{"formula": "Y2SiO4(CO3)", "sg": "P-1", "xc": "r2SCAN", "highest lattice vibrational frequency [cm^-1]": 1547, "zone-center wavenumber ν_LO of the highest longitudinal mode [cm^-1]": 1547, "average phonon wavenumber [cm^-1]": 502, "Debye temperature Θ_D based on the mean phonon frequency ⟨ω⟩ [K]": 963, "largest frequency gap in the phonon band structure [cm^-1]": 290, "vibrational zero-point energy [meV per atom]": 93.3}
{"formula": "K2LiTiAs2", "sg": "No. 72", "xc": "r²SCAN+rVV10", "highest lattice vibrational frequency [cm^-1]": 361, "zone-center wavenumber ν_LO of the highest longitudinal mode [cm^-1]": 361, "average phonon wavenumber [cm^-1]": 172, "Debye temperature Θ_D based on the mean phonon frequency ⟨ω⟩ [K]": 329, "largest frequency gap in the phonon band structure [cm^-1]": 12, "vibrational zero-point energy [meV per atom]": 31.9}